Computed values

[DFT-r2SCAN] YGa3Te4 (I422, tetragonal): unit cell volume (Z = 2) = 432.1 Å³
[DFT-PBE] ScGaIn2N4 (P-42m, tetragonal): volume of the conventional unit cell = 118.2 Å³, number of atoms in the cell = 8